formula  space group  case  theory  remark  result
orthorhombic NiFeNb  Imma, no. 74  -  DFT-r2SCAN  -  maximum spin moment within an atomic sphere 2.53 μB; energy difference E_non-AM − EAM between the most stable non-altermagnetic and altermagnetic orders -218 meV per magnetic atom
SrCoB  P4/nmm  -  r2SCAN+rVV10  -  interband ε2 at 0.5 eV 38; interband ε2 at 0.75 eV 22; interband ε2 at 1 eV 29; interband ε2 at 1.25 eV 16; interband ε2 at 1.5 eV 9.2; interband ε2 at 2 eV 8.3
tetragonal AgSr2O4  I4/mmm, no. 139  -  DFT (LDA)  without LO-TO splitting  maximum zone-center phonon frequency (no LO-TO splitting) 712 1/cm
NiAs-type nickel monotelluride (10-10) surface  -  Te-terminated, with 2 Ni beneath  DFT-r2SCAN  -  vacuum work function 4.79 eV